DFT results

| Formula | Space group | Functional | Result |
|---|---|---|---|
| Sr4Te3S | No. 221 | DFT-PBEsol | volume of the conventional unit cell 272.2 Å³; number of formula units Z 1 |
| rock-salt SnTe | No. 225 | DFT-PBE | unit cell volume 263.7 Å³; number of atoms in the cell 8 |
| Bi5HgSr8 | No. 82 | DFT (LDA) | unit cell volume 968.5 Å³; number of formula units Z 2; volume per atom 34.59 Å³ |
| AlIn2N2Sb | No. 156 | revPBE+D3(BJ) | volume of the unit cell (Z = 1) 105.7 Å³ |
| MnCoPd3Fe3 | Pmm2 | DFT-PBE | volume of the unit cell (Z = 1) 108.6 Å³ |
| Nb2Ti3Sb | No. 158 | DFT-r2SCAN | cell volume (Z = 4) 429.1 Å³ |
| Ni4TiSi2 | No. 136 | DFT-r2SCAN | unit-cell volume 166.7 Å³; number of atoms in the cell 14 |
| Co2Ge3 | C2/c | DFT-PBEsol | volume of the conventional unit cell 288.7 Å³; number of formula units Z 4 |
| ZnHgSeTe | Pmm2 | DFT-PBE | volume of the conventional unit cell (4 atoms) 119.9 Å³; volume per atom 29.96 Å³ |
| PdTa3 | No. 223 | TM | cell volume V (Z = 2) 136.8 Å³ |
| GaAlBSb3 | Cm | SevenNet-0 (machine-learned potential) | unit cell volume 605.1 Å³; number of formula units Z 4 |
| Pt6RhLa2B | No. 166 | DFT-r2SCAN | conventional cell volume (hexagonal axes, Z = 3) 556.5 Å³ |
| AgCuAl | P21/m | MACE-MPA-0 (machine-learned potential) | unit cell volume 89.02 Å³; number of atoms in the cell 6; volume per atom 14.84 Å³ |
| SnZnO3 | No. 155 | rigid-ion Morse (force field) | unit cell volume (hexagonal axes, 30 atoms) 334.3 Å³ |
| YLuO4 | No. 8 | BLYP | unit cell volume (12 atoms) 158.8 Å³ |
| BeOsSi | No. 107 | DFT-r2SCAN | volume of the unit cell 67.74 Å³; number of atoms in the cell 6 |